r2SCAN shifted to the HSE06 gap predicts that orthorhombic CuSrRbF6 [Imma] has a photon energy at which the direct absorption coefficient reaches 1 μm⁻¹ of 3.51 eV, a calculated onset energy in excess of the band gap E_g of 0.01 eV, a photon energy at which the direct absorption coefficient reaches 10 μm⁻¹ of 4.27 eV, a linear absorption coefficient (direct transitions, 589 nm) of 0.00 per μm and an ideal solar conversion efficiency of a 0.5 micron thick PV cell without phonon-assisted absorption of 0.9 %.